Simulation summary

When melt-quenched amorphous Si–P–O (26.5 at.% Si, 5.8 at.% P and 67.6 at.% O) is calculated with r²SCAN+rVV10 (remark: a learned potential made the glass), the average O Born effective charge Z* is -1.57 e, the average P Born effective charge Z* is 3.38 e and the average Si Born effective charge Z* is 3.26 e.
We ran r²SCAN+rVV10 on melt-quenched amorphous Si–B–Al–O (27 at.% Si, 4.2 at.% B, 3.5 at.% Al and 65.4 at.% O) (remark: a learned potential made the glass; the cells have voids) and found that its average Al Born effective charge Z* is 2.64 e, its average B Born effective charge Z* is 2.18 e, its average O Born effective charge Z* is -1.60 e and its average Si Born effective charge Z* is 3.19 e.
When melt-quenched amorphous In–Mg–Sn–O (28.6 at.% In, 8.2 at.% Mg, 4.1 at.% Sn and 59.2 at.% O) is calculated with r²SCAN+rVV10 (remark: a learned potential made the glass), the average In Born effective charge Z* is 3.20 e, the average Mg Born effective charge Z* is 2.07 e, the average O Born effective charge Z* is -2.10 e and the average Sn Born effective charge Z* is 3.93 e.
When melt-quenched amorphous Zr–Ba–Ti–O (23.1 at.% Zr, 6.8 at.% Ba, 5.7 at.% Ti and 64.4 at.% O) is calculated with r²SCAN+rVV10 (remark: a learned potential made the glass), the average Ba Born effective charge Z* is 2.86 e, the average O Born effective charge Z* is -2.52 e, the average Ti Born effective charge Z* is 4.57 e and the average Zr Born effective charge Z* is 5.00 e.
When melt-quenched amorphous SbTeSe (atomic ratio Sb:Te:Se = 30:38:32) is calculated with r²SCAN+rVV10 (remark: a learned potential made the glass), the average Sb Born effective charge Z* is 3.61 e, the average Se Born effective charge Z* is -2.43 e and the average Te Born effective charge Z* is -0.77 e.
When melt-quenched amorphous B–Mg–Si–Ca–O (21.4 at.% B, 10.9 at.% Mg, 5.5 at.% Si, 4.2 at.% Ca and 58.1 at.% O) is calculated with r²SCAN+rVV10 (remark: a learned potential made the glass), the average B Born effective charge Z* is 2.14 e, the average Ca Born effective charge Z* is 2.37 e, the average Mg Born effective charge Z* is 2.04 e, the average O Born effective charge Z* is -1.64 e and the average Si Born effective charge Z* is 3.15 e.
When melt-quenched amorphous Ti–Si–Ta–O (14.1 at.% Ti, 10.6 at.% Si, 7.4 at.% Ta and 67.9 at.% O) is calculated with r²SCAN+rVV10 (remark: a learned potential made the glass), the average O Born effective charge Z* is -2.22 e, the average Si Born effective charge Z* is 3.86 e, the average Ta Born effective charge Z* is 5.91 e and the average Ti Born effective charge Z* is 4.65 e.
When melt-quenched amorphous Hf–Si–O (19.3 at.% Hf, 14 at.% Si and 66.7 at.% O) is calculated with r²SCAN+rVV10 (remark: a learned potential made the glass), the average Hf Born effective charge Z* is 4.73 e, the average O Born effective charge Z* is -2.11 e and the average Si Born effective charge Z* is 3.53 e.
When melt-quenched amorphous Ta–Al–Ga–O (21.6 at.% Ta, 8.2 at.% Al, 1.6 at.% Ga and 68.7 at.% O) is calculated with r²SCAN+rVV10 (remark: a learned potential made the glass), the average Al Born effective charge Z* is 3.20 e, the average Ga Born effective charge Z* is 3.31 e, the average O Born effective charge Z* is -2.29 e and the average Ta Born effective charge Z* is 5.85 e.
We ran r²SCAN+rVV10 on melt-quenched amorphous Zr–Hf–Ti–Lu–O (15.7 at.% Zr, 8.2 at.% Hf, 5.5 at.% Ti, 4.8 at.% Lu and 65.9 at.% O) (remark: a learned potential made the glass) and found that its average Hf Born effective charge Z* is 5.07 e, its average Lu Born effective charge Z* is 3.92 e, its average O Born effective charge Z* is -2.52 e, its average Ti Born effective charge Z* is 4.63 e and its average Zr Born effective charge Z* is 5.13 e.
We ran r²SCAN+rVV10 on melt-quenched amorphous Ti–Si–Hf–O (22.3 at.% Ti, 7 at.% Si, 4 at.% Hf and 66.7 at.% O) (remark: a learned potential made the glass) and found that its average Hf Born effective charge Z* is 5.30 e, its average O Born effective charge Z* is -2.38 e, its average Si Born effective charge Z* is 3.97 e and its average Ti Born effective charge Z* is 4.90 e.
We ran r²SCAN+rVV10 on melt-quenched amorphous La–Ta–Al–Hf–O (19 at.% La, 9.7 at.% Ta, 5.4 at.% Al, 1.8 at.% Hf and 64.2 at.% O) (remark: a learned potential made the glass) and found that its average Al Born effective charge Z* is 2.75 e, its average Hf Born effective charge Z* is 4.93 e, its average La Born effective charge Z* is 4.16 e, its average O Born effective charge Z* is -2.41 e and its average Ta Born effective charge Z* is 5.39 e.